Simulation summary

With r²SCAN, we obtain for Ba2Pd6SbAs (space group R-3m) a density of states at the Fermi level with spin-orbit coupling of 0.52 per eV per atom.
Calculations on Al1 Ga1 Hg1 S3 Se1 (space group P1) with r²SCAN+D3(BJ) (remark: doubtful: it includes the strain energy of another functional's geometry) yield an E_form of -0.85 eV per atom.
With r²SCAN, we obtain for Ac1 Li1 Np1 O5 (space group C2/c) a Np spin moment magnitude (with SOC) of 0.90 Bohr magnetons.
With r²SCAN+U+rVV10, we obtain for cesium tetrachlorochromate(II) (space group Cmce) an effective density of states for holes at T = 300 K of 3.8e+20 cm⁻³, an energy separation to the next valence band of the same spin of 0.16 eV and an E_VBM − E_VBM(opposite spin) of 2.44 eV.
Calculations on Al6 B1 Ta10 (space group P-31m) with r²SCAN yield an Im ε_inter at ħω = 0.5 eV of 59, an Im ε_inter at ħω = 0.75 eV of 44, an Im ε_inter at ħω = 1 eV of 30, an Im ε_inter at ħω = 1.25 eV of 26, an Im ε_inter at ħω = 1.5 eV of 26 and an Im ε_inter at ħω = 2 eV of 26.
With r²SCAN, we obtain for Cu6 Se8 Ti1 V1 (space group P-4m2) a Fermi-level density of states of 0.57 per eV per atom.
With r²SCAN+rVV10, we obtain for Cs2 S6 Sb2 Sn1 (space group P-3) an average volume of cesium atoms by Bader partitioning of 37.4 Å^3, an average volume of tin atoms by Bader partitioning of 14.8 Å^3, an average volume of antimony atoms by Bader partitioning of 24.3 Å^3 and an average volume of sulfur atoms by Bader partitioning of 31.1 Å^3.
With r²SCAN+rVV10 with HSE06 band edges, we obtain for a Fe atom occupying a Mo lattice site (FeMo) in 3R-molybdenum diselenide a number of unpaired electrons (q = +1) of 1, a number of unpaired electrons (q = 0) of 2, a number of unpaired electrons (q = -1) of 3, a number of unpaired electrons (q = -2) of 4 and a number of unpaired electrons (q = -3) of 5.
Calculations on Ba2 Pb1 (space group Pnma) with r²SCAN yield a distance between the nearest barium and lead atoms of 3.51 Å.
With r²SCAN+rVV10, we obtain for amorphous 86.9In2O3-13.1SiO2 (mol%) (remark: a learned potential made the glass) a mean Born effective charge of indium of 3.25 e, a mean Born effective charge of oxygen of -2.12 e and a mean Born effective charge of silicon of 3.24 e.
With r²SCAN+rVV10 with HSE06 band edges, we obtain for cubic GaN(100) covered by HfN(100) (remark: this method failed a lab check: a barrier's change between two metals on one substrate) an n-type Schottky barrier height of 1.02 eV and a p-type Schottky barrier height of 1.98 eV.
Calculations on Mg2Al2Se3S2 (space group P-3m1) with r²SCAN+rVV10 yield an rms displacement of S along c at 298 K of 0.099 Å and a 298 K rms displacement ⟨u_⊥c²⟩^(1/2) of sulfur atoms of 0.106 Å.